DFT results

Task: estimate the r²SCAN result for the (101) surface plane of BaO5PtY2 (space group P4/mbm, No. 127) (top layer Y, then O).
Answer: E_CBM − ESS (lowest unoccupied surface state) 1.81 eV and direction-averaged surface stress (tensile positive) 1.0 N/m

Task: estimate the r²SCAN result for the (11-20) surface plane of BaO6PdW (space group P312, No. 149) (top layer O, then O).
Answer: E_CBM − ESS (lowest unoccupied surface state) 1.34 eV and direction-averaged surface stress (tensile positive) 0.0 N/m

Task: estimate the r²SCAN result for the (010) surface plane of Cu3Se2Te2V (space group Cmm2, No. 35) (top layer a half layer of Cu, then Se).
Answer: E_CBM − ESS (lowest unoccupied surface state) 0.11 eV and direction-averaged surface stress (tensile positive) 0.0 N/m

Q: What does r2SCAN+rVV10 give for the (110) surface plane of C10H8CoN2S2 (space group C2/c, No. 15) (top layer H, then H, C, C, H, CoN, N, CH, C, S and C2S)?
A: The E_CBM − ESS (lowest unoccupied surface state) is 0.81 eV and the direction-averaged surface stress (tensile positive) is -0.1 N/m.

Q: What does r²SCAN give for the (100) surface of KNaPrNbO5 (space group P4/nmm) (ending in 2 O over KNaPrNbO) (remark: 4f levels left out)?
A: The E_CBM − ESS (lowest unoccupied surface state) is 0.36 eV and the direction-averaged surface stress (tensile positive) is -0.5 N/m.

Task: estimate the r²SCAN result for the (001) surface of Cu9O2(PO4)4(OH)2 (space group P-1) (ending in O (out of CuO) over CuO, P (out of OP), half a plane of O, half a plane of O, O (out of OP), H, Cu, Cu (out of CuO) and O).
Answer: E_CBM − ESS (lowest unoccupied surface state) 0.34 eV and direction-averaged surface stress (tensile positive) 1.2 N/m

Task: estimate the r²SCAN result for the (01-11) surface plane of MgN2Zn2 (space group P-3m1, No. 164) (top layer N, then MgZn2).
Answer: E_CBM − ESS (lowest unoccupied surface state) 0.20 eV and direction-averaged surface stress (tensile positive) 0.7 N/m

Q: What does r²SCAN give for the (110) surface plane of silver hexafluorophosphate (space group Fm-3m, No. 225) (top layer 2 F, then AgPF2)?
A: The E_CBM − ESS (lowest unoccupied surface state) is 0.15 eV and the direction-averaged surface stress (tensile positive) is 0.3 N/m.

Task: estimate the r2SCAN+rVV10 result for the (100) surface plane of Bi3ScSe6 (space group P2_1/m, No. 11) (top layer BiSe, then Se).
Answer: E_CBM − ESS (lowest unoccupied surface state) 0.16 eV and direction-averaged surface stress (tensile positive) 0.7 N/m

Task: estimate the r²SCAN result for the (010) surface of BaRh2(P2O7)2 (space group P-1) (ending in half a plane of Ba over O).
Answer: E_CBM − ESS (lowest unoccupied surface state) 1.09 eV and direction-averaged surface stress (tensile positive) 0.2 N/m

Task: estimate the r2SCAN+U result for the (110) surface plane of orthorhombic bismuth ferrite (top layer Bi, then a half layer of O, O and O).
Answer: E_CBM − ESS (lowest unoccupied surface state) 0.20 eV and direction-averaged surface stress (tensile positive) 0.0 N/m

Task: estimate the r²SCAN result for the (010) surface plane of Ga4NbO8 (space group C2/m, No. 12) (top layer GaO1.5 (out of Ga4NbO8), then Ga3NbO6.5 (out of Ga4NbO8) and Ga4NbO8).
Answer: E_CBM − ESS (lowest unoccupied surface state) 0.44 eV and direction-averaged surface stress (tensile positive) 1.8 N/m

Q: What does r²SCAN give for the (101) surface plane of Ruddlesden-Popper F7K3Zn2 (top layer a half layer of F, then ZnF, F and K)?
A: The E_CBM − ESS (lowest unoccupied surface state) is 0.19 eV and the direction-averaged surface stress (tensile positive) is 0.3 N/m.

Task: estimate the r²SCAN result for the (10-10) surface plane of As4KN3O6 (space group P6/mmm, No. 191) (top layer a half layer of O, then 2 As).
Answer: E_CBM − ESS (lowest unoccupied surface state) 0.97 eV and direction-averaged surface stress (tensile positive) -0.2 N/m

Q: What does r2SCAN+rVV10 give for the (011) surface plane of mercury(II) cyanamide (space group P2_1/c, No. 14) (top layer Hg, then N, C and N)?
A: The E_CBM − ESS (lowest unoccupied surface state) is 0.14 eV and the direction-averaged surface stress (tensile positive) is -0.2 N/m.

Q: What does r2SCAN+U give for the (11-1) surface of alpha-NiMoO4 (space group C2/m) (ending in 3 O over Mo)?
A: The E_CBM − ESS (lowest unoccupied surface state) is 0.41 eV and the direction-averaged surface stress (tensile positive) is -0.6 N/m.

Task: estimate the r²SCAN result for the (100) surface plane of GdKNaNbO5 (space group P4/nmm, No. 129) (top layer 2 O, then KNaGdNbO).
Answer: E_CBM − ESS (lowest unoccupied surface state) 0.53 eV and direction-averaged surface stress (tensile positive) -0.2 N/m